Simulation summary

Ga₅As₃S₃ (Pmm2, #25), As on the Ga site, Wyckoff site 1a, x = 0, y = 0, z = 0; r2SCAN with HSE06 band edges (remark: further charges may be stable); PL FWHM (300 K, hole capture, initial charge 0) 0.24 eV
La₂NiRh₃Si₄ (P4̄m2, #115); r2SCAN meta-GGA; plasma frequency ωp 3.83 eV; Fermi velocity vF (rms) 3.81 ×10⁵ m/s; interconnect figure of merit ρλ 14.2 ×10⁻¹⁶ Ω m²; plasma frequency along the direction where it is lowest 1.97 eV; largest principal plasma frequency 4.48 eV; ρλ product along the best axis 10.5 ×10⁻¹⁶ Ω m²